DFT results

r2SCAN meta-GGA gives Ru 3d core electrons in Ba2InRuO6 (space group P-3m1) (reference: ruthenium, in space group 194) an initial-state core-level shift of 1.31 eV. r2SCAN meta-GGA gives Ca 2p core electrons in NaCaVF6 (space group P42nm) (reference: calcium, in space group 225) an initial-state core-level shift of -2.99 eV. r2SCAN meta-GGA gives Cu 2p core electrons in dicalcium cuprate (Ca2CuO3) (space group Immm) (reference: copper, in space group 225) (remark: Divalent Cu's line probably comes out about 2 eV too low, so even the shift's sign may be wrong) an initial-state core-level shift of 0.27 eV. r2SCAN meta-GGA predicts that the Fe 2p core level of Ca2FeN2 (space group C2/m) (reference: LaFePO, in space group 129) has an initial-state core-level shift of 0.61 eV.